Simulation summary

r²SCAN predicts that tetragonal ZnZrHf$_{2}$ (P4/mmm, no. 123) has a DOS(E$_{F}$) of 0.93 per eV per atom.